Calculated properties

At the HSE06 level, SnGe₈Pb₃ in Pmm2, No. 25 shows a volume of the conventional unit cell of 338.5 Å³, a number of formula units Z of 1 and a volume per atom of 28.21 Å³.
At the MEAM (force field) level, CuNi₅ in P4/mmm, No. 123 shows a volume of the conventional unit cell of 66.34 Å³ and a number of atoms in the cell of 6.
At the PBEsol level, PdSn4 in Ccce shows a volume of the conventional unit cell of 470.8 Å³ and a number of formula units Z of 4.
According to r2SCAN, CuTi₆P₂ in P6̄2m, No. 189 has a volume of the conventional unit cell (Z = 1) of 134.5 Å³.
At the PBEsol level, SnAlBa₂As in P2₁/m, No. 11 shows a volume of the conventional unit cell (10 atoms) of 349.9 Å³ and a volume per atom of 34.99 Å³.
According to r2SCAN+rVV10, Bi₃Ga₄As in I4̄2m, No. 121 has a volume of the conventional unit cell (16 atoms) of 464.0 Å³.
According to PBEsol, TaTiO₄ in P4̄m2, No. 115 has a volume of the conventional unit cell (Z = 1) of 60.29 Å³ and a volume per atom of 10.05 Å³.
According to PBE, NbBiK₂O₆ in Fm3̄m, No. 225 has a volume of the conventional unit cell (40 atoms) of 560.7 Å³.
At the r2SCAN+D3(BJ) level, monoclinic tantalum(IV) telluride in C2/m, No. 12 shows a volume of the conventional unit cell of 477.3 Å³ and a number of atoms in the cell of 18.
According to r2SCAN, SnGa₄ in C2/m, No. 12 has a volume of the conventional unit cell of 212.6 Å³ and a number of atoms in the cell of 10.
At the r2SCAN level, Re₃Bi₂O₁₂ in I4/mmm, No. 139 shows a volume of the conventional unit cell (Z = 2) of 444.7 Å³ and a volume per atom of 13.08 Å³.
According to N12, MgCd4O5 in I4/m has a volume of the conventional unit cell (20 atoms) of 245.9 Å³ and a volume per atom of 12.29 Å³.
At the HSE06 level, AcLi₂NaP₂ in P3̄m1, No. 164 shows a volume of the conventional unit cell of 120.7 Å³ and a number of atoms in the cell of 6.
According to PBEsol, Cr₂Nb₂CN in P4mm, No. 99 has a volume of the conventional unit cell (6 atoms) of 66.53 Å³ and a volume per atom of 11.09 Å³.
According to PBEsol, ScPt3B in Pm-3m has a volume of the conventional unit cell of 74.47 Å³ and a number of atoms in the cell of 5.
At the PBE+D3(BJ) level, MoRe₃S₄Se₄ in Pm, No. 6 shows a volume of the conventional unit cell of 220.6 Å³, a number of formula units Z of 1 and a volume per atom of 18.38 Å³.
At the r2SCAN level, LiNaS in P4/nmm, No. 129 shows a volume of the conventional unit cell (Z = 2) of 104.5 Å³.
According to LDA, RuIr in Pm-3m (remark: doubtful) has a volume of the conventional unit cell of 28.01 Å³ and a number of formula units Z of 1.
According to PBEsol, Al₂ScLaO₆ in R32, No. 155 has a volume of the conventional unit cell (hexagonal axes) of 305.9 Å³ and a number of atoms in the cell of 30.
At the MACE-MPA-0 (machine-learned potential) level, Zr₂HfGeO₈ in P4̄2m, No. 111 shows a volume of the conventional unit cell (12 atoms) of 133.2 Å³.
According to r2SCAN+rVV10, Ga₁₄Se₁₉ in C2, No. 5 has a volume of the conventional unit cell of 1651 Å³, a number of atoms in the cell of 66 and a volume per atom of 25.02 Å³.
According to SevenNet-0 (machine-learned potential), 4H-metallic silver in P6₃/mmc, No. 194 has a volume of the conventional unit cell (4 atoms) of 72.38 Å³.
At the r2SCAN level, Pd₂SrAs₂ in P4/mmm, No. 123 shows a volume of the conventional unit cell (Z = 1) of 101.1 Å³ and a volume per atom of 20.21 Å³.
At the PBE level, VN (vanadium(III) nitride) in P6₃/mmc, No. 194 shows a volume of the conventional unit cell of 34.72 Å³, a number of atoms in the cell of 4 and a volume per atom of 8.680 Å³.